Ga₂Se₂S₃ in C2/m; r2SCAN+D3(BJ); mean distance from Se to its nearest neighbour: 2.330 Å; mean distance from S to its nearest neighbour: 2.399 Å